Simulation summary

RbLi2InBr5Cl (space group P1) by GGA-PBEsol => shear sound speed (polycrystalline) 1.422 km/s, Debye temperature Θ$_D$ from the average sound velocity 149.9 K
ZrNbAl$_2$Ga$_2$ intermetallic (space group Imm2, No. 44) by PET-MAD-S 1.6 (machine-learned potential) => shear sound speed (polycrystalline) 3.679 km/s, Debye temperature Θ$_D$ from the average sound velocity 479.6 K
MgLaNO (space group Pca21) by r²SCAN => shear sound speed (polycrystalline) 2.877 km/s, Debye temperature Θ$_D$ from the average sound velocity 383.3 K
Al$_4$Ga$_2$PNAs$_4$ (space group Cm, No. 8) by PET-OMAD-S (machine-learned potential) => shear sound speed (polycrystalline) 3.147 km/s, Debye temperature Θ$_D$ from the average sound velocity 385.0 K